[r2SCAN, harmonic, at constant volume] BeScAlTiO6 (Pna21): harmonic heat capacity at 298 K by r2SCAN = 168 J/(mol K)
[r2SCAN, harmonic, at constant volume] Ba5SiI4 (I4/m): harmonic heat capacity at 298 K by r2SCAN = 245 J/(mol K)
[r2SCAN, harmonic, at constant volume] TlSe (I4/mmm): harmonic heat capacity at 298 K by r2SCAN = 49.2 J/(mol K); vs experimental value: TlSe (α, I4/mcm): heat capacity = 50.1 J/(mol K) (298.15 K, weighted average of two measurements)
[r2SCAN+rVV10, harmonic, at constant volume] ScTe2 (P-3m1): harmonic heat capacity at 298 K by r2SCAN = 72.0 J/(mol K)
[r2SCAN, harmonic, at constant volume] MgGa2SnN4 (Pmn21): harmonic heat capacity at 298 K by r2SCAN = 143.2 J/(mol K)
[r2SCAN, harmonic, at constant volume] Ni7PdSi8 (P-1): harmonic heat capacity at 298 K by r2SCAN = 349 J/(mol K)
[r2SCAN+rVV10, harmonic, at constant volume] Cs2Bi4Se7 (P21/m): harmonic heat capacity at 298 K by r2SCAN = 317 J/(mol K)
[r2SCAN, harmonic, at constant volume] PrNi2B2C (I4/mmm), element: Ni: harmonic heat capacity at 298 K by r2SCAN = 114.6 J/(mol K)
[r2SCAN, harmonic, at constant volume] AlSiCN (P3m1): harmonic heat capacity at 298 K by r2SCAN = 56.4 J/(mol K)
[r2SCAN, harmonic, at constant volume] BaGe2 (P4332): harmonic heat capacity at 298 K by r2SCAN = 72.3 J/(mol K)
[r2SCAN+rVV10, harmonic, at constant volume] Ba2La2Se5 (Cmce): harmonic heat capacity at 298 K by r2SCAN = 218.7 J/(mol K)
[r2SCAN, harmonic, at constant volume] BaLaPd4GeSi3 (P4/mmm): harmonic heat capacity at 298 K by r2SCAN = 235 J/(mol K)